First-principles data

| compound | space group | case | method | cleavage energy [J/m2] |
|---|---|---|---|---|
| hexagonal At$_2$Sn | P6$_3$mc | freestanding sheet, 3-layer stack | rVV10 | 0.31 |
| trigonal SbSe$_2$ | P$\bar{3}$m1 | freestanding sheet, 2-layer stack | rVV10 | 0.51 |